Calculated properties

Q: What does r2SCAN+rVV10 give for orthorhombic BaZn₂O₃ (Cmc2₁, #36)?
A: The unit cell volume (24 atoms) is 352.8 Å³ and the volume per atom is 14.70 Å³.

Q: What does PBEsol give for rhombohedral ordered In₀.₅Al₀.₅As₀.₇₅P₀.₂₅ (R3m, #160)?
A: The cell volume V (hexagonal axes, 24 atoms) is 594.0 Å³.

Q: What does r2SCAN give for monoclinic Hf₂NbO₆ (P2₁/c, #14)?
A: The unit cell volume (72 atoms) is 817.9 Å³.

Q: What does HSEsol give for Heusler Co₂FeGe (Fm3̄m, #225)?
A: The unit cell volume is 181.2 Å³ and the number of formula units Z is 4.

Task: estimate the r2SCAN+rVV10 result for orthorhombic AgTlPo (Pnma, #62).
Answer: cell volume V (Z = 4) 352.0 Å³ and volume per atom 29.33 Å³

Task: estimate the r2SCAN+rVV10 result for LiFeTaS3 (P3m1).
Answer: unit cell volume (Z = 1) 97.62 Å³

Task: estimate the LDA result for rhombohedral LiRhSe₂ (R3̄m, #166).
Answer: unit cell volume (hexagonal axes) 209.1 Å³ and number of formula units Z 3

Task: estimate the PBEsol result for tetragonal CaFePN (P4/nmm, #129).
Answer: conventional cell volume (8 atoms) 105.1 Å³

Task: estimate the PBEsol+U result for rhombohedral ZnY₂GeO₆ (R3̄, #148).
Answer: unit cell volume (hexagonal axes) 329.1 Å³ and number of atoms in the cell 30

Q: What does PBEsol give for rock-salt zinc oxide?
A: The unit-cell volume (Z = 4) is 77.59 Å³.

Q: What does r2SCAN give for rhombohedral CaAg₂Ga (R3̄m, #166)?
A: The unit cell volume (hexagonal axes) is 261.4 Å³ and the number of atoms in the cell is 12.

Q: What does HSE06 give for cubic Ti₃GaN (Pm3̄m, #221)?
A: The unit cell volume (5 atoms) is 67.68 Å³.

Q: What does LDA give for zinc-blende GaSb (F-43m)?
A: The cell volume is 221.0 Å³ and the number of atoms in the cell is 8.

Q: What does PBEsol give for tetragonal NbSi₄C₅ (I4̄m2, #119)?
A: The unit cell volume is 221.6 Å³, the number of formula units Z is 2 and the volume per atom is 11.08 Å³.

Task: estimate the LDA result for antiperovskite Sr₃SnO.
Answer: volume of the conventional unit cell (5 atoms) 126.8 Å³ and volume per atom 25.35 Å³

Task: estimate the r2SCAN+U result for monoclinic Li₄CoSbO₆ (C2, #5).
Answer: unit-cell volume (24 atoms) 211.7 Å³ and volume per atom 8.820 Å³

Task: estimate the r2SCAN result for orthorhombic YIrAl (Pbcm, #57).
Answer: volume of the conventional unit cell (12 atoms) 235.1 Å³

Task: estimate the MACE-MPA-0 (machine-learned potential) result for trigonal MgBAsO₅ (P3₁21, #152).
Answer: conventional cell volume 256.7 Å³, number of atoms in the cell 24 and volume per atom 10.70 Å³

Task: estimate the LDA result for 1T-vanadium diselenide (remark: doubtful).
Answer: unit cell volume (Z = 1) 55.57 Å³ and volume per atom 18.52 Å³

Task: estimate the BEEF-vdW result for tetragonal Ta₄Ag (I4/m, #87).
Answer: unit-cell volume (Z = 2) 184.3 Å³ and volume per atom 18.43 Å³

Q: What does PBEsol give for tetragonal PtB (platinum monoboride) (P4/nmm, #129)?
A: The unit cell volume is 45.41 Å³ and the number of formula units Z is 2.

Q: What does PBEsol give for rhombohedral ordered Al₀.₅Ga₀.₅As₀.₅Sb₀.₅ (R3m, #160)?
A: The unit-cell volume (hexagonal axes, 12 atoms) is 312.0 Å³.

Q: What does r2SCAN give for triclinic V₄O₇ (tetravanadium heptoxide) (P1̄, #2)?
A: The volume of the conventional unit cell is 220.2 Å³ and the number of formula units Z is 2.

Task: estimate the LDA result for Sr3Ga2SnGe (Imm2).
Answer: unit-cell volume 382.8 Å³ and number of atoms in the cell 14